Calculated properties

Compound, Space group, Functional, Remark, Result
Bi9O26Si6, P1, r2SCAN, -, ΔE_hull 82 meV atom⁻¹; E_coh 5.00 eV per atom; ρ 7.03 g/cm³; spin-orbit-corrected formation energy per atom -1.909 eV per atom
Al2CaGa2LiZn4, C222, optPBE-vdW, doubtful: the cell and its end members may not have kept one structure, ΔH_mix relative to CaZn2GaAl (I-4m2) and LiZn2GaAl (I-4m2) 5.461 meV atom⁻¹
ZrTiMoLi, F-43m, PBEsol, -, ΔHf 0.10 eV per atom
AsInTeZn, R3m, HSEsol, -, calculated lowest direct bandgap 0.97 eV; calculated band gap with SOC 0.76 eV; ρ 5.71 g/cm³; energy above the convex hull of competing phases 14 meV atom⁻¹